Calculated properties

the SiO2(01-11) [P3_221]/FeSe2(010) [Pnnm] interface, lattice match 2 was studied in r2SCAN+rVV10, where its shortest distance across equals 2.02 Å.